Simulation summary

barium hexafluorozirconate (P21/c), electrons in the conduction band | r2SCAN + SOC (remark: The electrons are so heavy that they may hop rather than move in bands, which the calculation assumes) | peak thermoelectric power factor per relaxation time at 300 K 5.0 ×10¹⁰ W/(m K² s) | peak thermoelectric power factor per relaxation time at 600 K 5.5 ×10¹⁰ W/(m K² s) | peak thermoelectric power factor per relaxation time at 900 K 5.0 ×10¹⁰ W/(m K² s)
strontium metaborate (P21/c), electrons in the conduction band | HSE06 + SOC | peak thermoelectric power factor per relaxation time at 300 K for a thermopower magnitude of 100 μV/K or more 8.2 ×10¹⁰ W/(m K² s)
Tl2Sr(SeO4)2 (R-3m), electrons in the conduction band | HSE06 + SOC | peak thermoelectric power factor per relaxation time at 300 K for a thermopower magnitude of 100 μV/K or more 6.9 ×10¹⁰ W/(m K² s)
Rb2PdI2Br4 (I4/mmm), holes | r2SCAN + SOC (remark: The undoped crystal's own electrons and holes change the coefficient by 10 μV/K or more up to 10¹⁸ per cm³ at 300 K, up to 10¹⁹ at 600 K and up to 10²⁰ at 900 K, and the second set's often at heavier doping and lower temperature too. Those values, of which some even have their sign reversed, hang on the gap, and on giving electrons and holes the same relaxation time. r2SCAN usually makes a gap too narrow. HSE06 gives these bands a gap of 0.85 eV) | peak thermoelectric power factor per relaxation time at 300 K 7.5 ×10¹⁰ W/(m K² s) | peak thermoelectric power factor per relaxation time at 600 K 18 ×10¹⁰ W/(m K² s) | peak thermoelectric power factor per relaxation time at 900 K 26 ×10¹⁰ W/(m K² s)
KC6O3NH2Cl2 (P-1), p-type transport | r2SCAN + SOC | peak thermoelectric power factor per relaxation time at 300 K 7.5 ×10¹⁰ W/(m K² s) | peak thermoelectric power factor per relaxation time at 600 K 12 ×10¹⁰ W/(m K² s) | peak thermoelectric power factor per relaxation time at 900 K 13 ×10¹⁰ W/(m K² s)
TiCoAs (Pnma), electrons in the conduction band | HSE06 + SOC | peak thermoelectric power factor per relaxation time at 300 K 4.4 ×10¹⁰ W/(m K² s) | peak thermoelectric power factor per relaxation time at 600 K 8.9 ×10¹⁰ W/(m K² s) | peak thermoelectric power factor per relaxation time at 900 K 8.9 ×10¹⁰ W/(m K² s)
bradleyite (Na3Mg(CO3)(PO4)), electrons in the conduction band | HSE06 + SOC | peak thermoelectric power factor per relaxation time at 300 K 3.2 ×10¹⁰ W/(m K² s) | peak thermoelectric power factor per relaxation time at 600 K 8.7 ×10¹⁰ W/(m K² s) | peak thermoelectric power factor per relaxation time at 900 K 15 ×10¹⁰ W/(m K² s)
KZn4P3 (R-3m), p-type transport | r2SCAN + SOC (remark: The undoped crystal's own electrons and holes change the coefficient by 10 μV/K or more up to 10¹⁸ per cm³ at 600 K and up to 10¹⁹ at 900 K, and the second set's often at heavier doping and lower temperature too. Those values, of which some even have their sign reversed, hang on the gap, and on giving electrons and holes the same relaxation time. r2SCAN usually makes a gap too narrow. HSE06 gives these bands a gap of 1.17 eV) | peak thermoelectric power factor per relaxation time at 300 K 8.8 ×10¹⁰ W/(m K² s) | peak thermoelectric power factor per relaxation time at 600 K 19 ×10¹⁰ W/(m K² s) | peak thermoelectric power factor per relaxation time at 900 K 29 ×10¹⁰ W/(m K² s)